Compound, Symmetry, Case, Functional, Remark, Result
tetragonal Pd5Ag4, I4/mmm, -, DFT-r2SCAN, -, elastic constant (C11) 226 GPa; elastic constant (C12) 80.4 GPa; elastic constant (C13) 126 GPa; elastic constant (C33) 177 GPa; elastic constant (C44) 68.3 GPa; elastic constant (C66) 24.3 GPa
triclinic In4Sn3O12, P1, hydrogen interstitial defect, DD-RSH-CAM, -, transition level above valence band (+1/0) 3.76 eV; transition level below conduction band (+1/0) 0.00 eV
CdBr2 (0001) [4H polytype] on BeTe (111)B, -, -, r²SCAN+rVV10 with HSE06 band edges, -, valence offset (film less substrate) -3.57 eV; conduction offset (film less substrate) -2.06 eV
"a-Ga–As–Sb–Se (25 at.% Ga, 13 at.% As, 7 at.% Sb and 55 at.% Se)", -, -, r²SCAN with HSE06's shift, "a learned potential made the glass; this method failed a lab check: Tauc gap, between like materials", calculated Tauc gap 1.458 eV
CuPt-ordered GaAlAs2, -, -, DFT-r2SCAN, -, electron mass (in the ab plane) 0.085 m_e; electron mass (along c) 0.15 m_e
CoNi7Pt4, P-1, -, DFT-r2SCAN, -, states at Fermi level with spin-orbit coupling 0.92 per eV per atom; cohesive energy with spin-orbit coupling 4.85 eV/atom
β′-MoO3, P21/c, temp. 600 K, DFT-r2SCAN, -, cubic forces at classical thermal displacements percent of harmonic 19; four phonon percent of heat carrying phonons scattering 19; tunnelling percent of conductivity 36
Ba3CuGa3, C2/m, -, DFT-r2SCAN, -, volume 31.0 Å³ per atom
monoclinic Rb3Au3Cl8, C2/c, -, r²SCAN+rVV10, -, nearest neighbours (Au–Cl) 2.30 Å; nearest neighbours (Rb–Cl) 3.23 Å
Li2BeSiO4, Pc, holes, HSE06+SOC, -, Seebeck coefficient at 600 K (doping 1e+18 per cm³) 792 μV/K; Seebeck coefficient at 600 K (doping 1e+19 per cm³) 593 μV/K; Seebeck coefficient at 600 K (doping 1e+20 per cm³) 397 μV/K; Seebeck coefficient at 600 K (doping 1e+21 per cm³) 212 μV/K
D03 Fe3Ga, Fm-3m, -, revTPSS, -, formation energy -0.12 eV per atom
orthorhombic NaHCl2, Pnnm, +1.5% [010] uniaxial strain, DFT-PBEsol, -, "hole mass (harmonic mean over directions) 1.329 m_e; energy relative to the unstrained cell 0.241 meV/atom; uniaxial stress, positive in tension 0.293 GPa"
orthorhombic KSr2F6, Immm, -, DFT-r2SCAN, -, energy above hull 51 meV/atom; cohesive energy 4.54 eV/atom; density 3.51 g/cm³
trigonal RbYVCl6, P-31c, -, r²SCAN+U+rVV10, -, energy above hull 37 meV/atom; density 2.65 g/cm³
trigonal Sc2Ru4Al3, P-3m1, -, DFT-r2SCAN, -, "electrons per atom (filled shells, Sc 3d) 1.8; band centre from the Fermi level (filled shells, Sc 3d) -2.03 eV; electrons per atom (filled shells, Ru 4d) 7.5; band centre from the Fermi level (filled shells, Ru 4d) -1.98 eV; electrons per atom (filled shells, Al 3p) 2.1; band centre from the Fermi level (filled shells, Al 3p) -3.05 eV"
monoclinic Zr2CuGa3, Cm, (310) facet, DFT-r2SCAN, -, surface energy 1.69 J/m²
Ca2MnWN4, Pmn21, -, DFT-HSE06, -, calculated band gap 3.05 eV
rhombohedral Ca4ZnSn2, R-3m, -, DFT-r2SCAN, -, formation energy -0.63 eV per atom
cubic Co7Pd, Fm-3m, -, DFT-r2SCAN, -, unscreened plasma energy of free electrons 6.62 eV; lowest plasmon 10.84 eV; plasmonic quality −ε1/ε2 at 633 nm 0.43; sunlight absorbed by an opaque piece 28 %; daylight through a 10 nm film 22 %; mean interband ε2 from 800 to 2500 nm 43
monoclinic Rb3LaBi2S6, C2/m, -, r²SCAN+rVV10, -, volume 29.0 Å³ per atom
TiW (110) [bcc (110)]/YScO3 (100), -, -, r²SCAN+rVV10, this method failed a lab check: work of separation, work of separation 2.13 J/m²
tetragonal SrBi2Ta2O9, I4/mmm, holes, r²SCAN+SOC, -, Seebeck coefficient at 300 K (doping 1e+18 per cm³) 746 μV/K; Seebeck coefficient at 300 K (doping 1e+19 per cm³) 548 μV/K; Seebeck coefficient at 300 K (doping 1e+20 per cm³) 355 μV/K; Seebeck coefficient at 300 K (doping 1e+21 per cm³) 177 μV/K
La2Mg6Ag, C2/m, -, DFT-r2SCAN, -, plasma frequency 2.82 eV; rms Fermi velocity 4.05 ×10⁵ m/s; resistivity times mean free path 27.6 ×10⁻¹⁶ Ω m²; lowest plasma frequency 2.41 eV; highest plasma frequency 3.19 eV; resistivity times mean free path along best axis 22.9 ×10⁻¹⁶ Ω m²
Cd3Hg2SSe4, R3m, -, DFT-PBEsol, -, volume 27.8 Å³ per atom